| crystal | symmetry | method | unit-cell volume (24 atoms) [Å³] |
|---|---|---|---|
| Ag3SiI2F6 | C2/m | DFT-r2SCAN | 441.8 |